| crystal | space group | functional | result |
|---|---|---|---|
| Hf$_2$V$_2$TiN$_5$ | Immm | GGA-PBEsol | volume of the conventional unit cell (20 atoms) 199.8 Å³ |
| Ca5SnBr12 | C2/m | r2SCAN+rVV10 | volume of the conventional unit cell 1169 Å³; number of atoms in the cell 36 |
| BiNbO$_4$ | Cmmm | GGA-PBEsol | conventional cell volume 168.1 Å³; number of atoms in the cell 12 |
| CoAs | Pnma | LDA | cell volume 100.9 Å³; number of atoms in the cell 8; volume per atom 12.61 Å³ |
| Y2ScGaN | P4/mmm | OFR2 | volume of the conventional unit cell 96.84 Å³; number of formula units Z 1; volume per atom 19.37 Å³ |
| L12 LiAl$_3$ | - | rev-vdW-DF2 | cell volume V (Z = 1) 65.08 Å³ |
| Sn$_3$Si$_4$C$_3$ | Cm | GGA-PBEsol | unit-cell volume 325.5 Å³; number of atoms in the cell 20; volume per atom 16.27 Å³ |
| FeAg$_3$F$_7$ | Cmmm | GGA-PBEsol | volume of the conventional unit cell 304.4 Å³; number of atoms in the cell 22 |